1. Zr4BN (Imma): r2SCAN meta-GGA ΔEf -0.9 eV per atom
2. Pd2Al (Pnma): r²SCAN+rVV10 ΔEf -0.8 eV per atom